Simulation summary

* Al2In2NP3 (space group Pmm2): HSE06 hybrid DFT longest distance from P to its first shell of neighbours 2.518 Å
* strontium manganese nitride SrMnN (space group Cmcm): r2SCAN meta-GGA volume 20.9 Å³/atom
* lithium scandium zirconium selenide Li3Sc3ZrSe8 (space group R-3m): r2SCAN meta-GGA isochoric specific heat at 298 K 0.402 J/(g K)
* magnesium nickel palladium germanide Mg2NiPdGe2 (space group Ibam): r2SCAN meta-GGA colour CIELAB (L*) 75, colour CIELAB (a*) -3, colour CIELAB (b*) 15, colour CIELAB (C*) 15
* CaI2 (space group P-3m1): r2SCAN+rVV10 vibrational free energy (50 K) 17 meV/atom, vibrational free energy (100 K) 9 meV/atom, vibrational free energy (200 K) -23 meV/atom, vibrational free energy (298 K) -67 meV/atom, vibrational free energy (600 K) -244 meV/atom, vibrational free energy (1000 K) -539 meV/atom
* 2H-WSe2 (space group P63/mmc), Nb on W's site next to a vacancy of Se: r2SCAN meta-GGA binding energy (positive if they attract) (Nb_W(-1) + v_Se(0) → Nb_W–v_Se(-1)) 0.07 eV
* C12H8Cl2N2 (space group P21/c): r2SCAN+rVV10 energy of formation 0.03 eV/atom
* orthorhombic barium disilicide, under biaxial strain of -0.8% in the (010) plane: GGA-PBEsol energy relative to the unstrained cell 0.734 meV/atom, mean in-plane stress, positive in tension -0.540 GPa
* Hg7S6Se (space group R3m): BEEF-vdW volume 28.4 Å³/atom
* B4Bi2CaO10 (space group P-1): r2SCAN meta-GGA elastic constant (C44) 21.1 GPa, elastic constant (C55) 46.6 GPa, elastic constant (C66) 30.5 GPa, elastic constant (C14) 12.0 GPa, elastic constant (C15) 0.7 GPa, elastic constant (C16) 7.4 GPa
* Ir-Au-Rh compound Ir27AuRh4 (space group Cmmm): r2SCAN meta-GGA density of states within about 0.4 eV of the Fermi level 0.941 states/eV per atom
* pyrochlore samarium stannate: r2SCAN meta-GGA depth of the self-trapped hole's level 1.35 eV, hole self-trapping energy 0.39 eV